First-principles data

| formula | space group | theory | remark | result |
|---|---|---|---|---|
| Au2AgLa3 | P4/mmm | r2SCAN | metallic, and in good metals electrons carry most of the heat | K/G 3.49; longitudinal wave speed c_L 3.10 km s⁻¹; shear-wave speed c_s 1.41 km s⁻¹; average speed of sound 1.59 km s⁻¹; Debye temperature θ_D 158 K; amorphous limit of the lattice thermal conductivity 0.36 W/m·K |
| GeSi2Se6 | Ibam | DD-RSH-CAM with spin-orbit coupling | - | computed band-gap energy 2.9 eV |
| Li6PbI8 | Fm-3m | r2SCAN+rVV10 | - | electron effective mass m* 0.44 m_e |
| PtRbCsS2 | Imm2 | r2SCAN+rVV10 | - | effective mass of electrons along the crystallographic a axis 0.55 m_e; electron effective mass along the b axis 1.5 m_e; electron effective mass along [001] 6.3 m_e |
| In2IrLa6 | P-62m | r2SCAN | - | In local moment -0.06 Bohr magnetons |
| MnLiAs2O7 | P1 | r2SCAN+U | - | hole effective mass along a direction 13° from [110] 5.0 m_e; hole effective mass along a direction 15° from [1−11] 8.8 m_e |
| CrNa2O4 | Cmcm | r2SCAN | - | bulk modulus K 45 GPa |
| NiSb2(110)/InGaN2(010) [wurtzite (10-10)] | - | r2SCAN+rVV10 | - | closest atomic contact across the interface 2.01 Å; interface dipole 0.397 eV |